* full-Heusler Ni$_{2}$HfSn [Fm-3m, #225]: HSE formation enthalpy -0.56 eV atom⁻¹
* LaCe3O4Se3 [Amm2]: r²SCAN formation enthalpy -3.07 eV atom⁻¹
* In3Y3RhCuZn [P-62c]: MS-B86bl (remark: doubtful: it includes the strain energy of another functional's geometry) formation enthalpy -0.62 eV atom⁻¹
* Ag$_{2}$HgGeSe$_{4}$ [I-42m, #121]: r²SCAN formation enthalpy -0.25 eV atom⁻¹
* PdGaSb [F-43m, #216]: r²SCAN formation enthalpy -0.34 eV atom⁻¹
* K$_{2}$VBr$_{3}$F [Immm, #71]: MS1 (remark: not the ground state; doubtful: it includes the strain energy of another functional's geometry) formation enthalpy -1.93 eV atom⁻¹
* C17H16O2 [P-1]: r2SCAN+rVV10 formation enthalpy -0.13 eV atom⁻¹
* Mg4TaPN6 [Cm]: r²SCAN formation enthalpy -1.16 eV atom⁻¹